Simulation summary

Task: estimate the r²SCAN+rVV10 result for the interface between nickel monoaluminide (110) and Ta-terminated tungsten carbide-structured tantalum nitride (10−12).
Answer: work of separation (WoS) 3.32 J/m², interfacial work of adhesion (bounded above by 2γ of the metal) 3.32 J/m², contact angle θ 48 degrees and interfacial spacing d 1.92 Å

Q: What does r²SCAN+rVV10 give for the interface between rhodium(111) and vanadium pentoxide (001) (remark: this method failed a lab check: a work of adhesion's change between two substrates)?
A: The work of separation (WoS) is 0.930 J/m², the interfacial work of adhesion (bounded above by 2γ of the metal) is 0.933 J/m² and the contact angle θ is 131 degrees.